Calculated properties

Compound & Space group & Theory & Result \\
\hline
SrYNO & P4/mmm & r2SCAN & heat of formation -2.36 eV per atom \\
I$_{4}$K$_{2}$O$_{11}$ & P1, no. 1 & HSE06 & computed band-gap energy 4.34 eV \\
gittinsite (CaO$_{7}$Si$_{2}$Zr) & - & r2SCAN with HSE06 band edges & p-type limit of E$_{F}$ − E$_{V}$ 1.79 eV; n-type Fermi-level limit below the conduction band edge 1.03 eV \\
CaCo$_{3}$O$_{14}$P$_{4}$ & P2$_{1}$/c, no. 14 & r2SCAN+U & hull distance 0.0 meV per atom; crystallographic density D$_{x}$ 3.78 g cm⁻³ \\